Computed values

At the GGA-PBEsol level, tetragonal barium orthogermanate (I4/mmm) shows a theoretical band gap of 2.38 eV.
According to HSE, tetragonal Lu3O4I (P4/mmm) has a theoretical band gap of 2.58 eV.
According to HSE, trigonal SrMg2Bi2 (P-3m1) has a theoretical band gap of 1.12 eV.
At the HSE06@PBE level, rhombohedral PdMgF6 (R-3) shows a theoretical band gap of 4.19 eV.
According to GW (G0W0@PBE), tetragonal barium peroxide (shear strain of +3% between the [110] and [001] directions) has a theoretical band gap of 3.93 eV.
At the HSE06@PBE level, wurtzite zinc sulphide (P = 2.5 GPa) shows a theoretical band gap of 3.62 eV. In the lab, ZnS (2H, P63mc) at ambient pressure shows a band gap of 3.91 eV (2 K, gap at Gamma).
At the GGA-PBE level, hexagonal CsTlI4 (P6222) shows a theoretical band gap of 1.09 eV.
According to HSE, cubic calcium nitride hydride (Fd-3m) has a theoretical band gap of 2.47 eV.
According to HSE, cubic K2ThWO6 (Fm-3m) has a theoretical band gap of 3.91 eV.
According to r²SCAN, cubic NaLi2Au (Fm-3m) has a theoretical band gap of 0.00 eV.
At the HSE level, trigonal LuCuNBr (P3m1) shows a theoretical band gap of 3.22 eV.
At the LDA+SOC level, tetragonal dihafnium silicide (I4/mcm) (at the lattice parameters of Ta2Si) shows a theoretical band gap of 0.00 eV.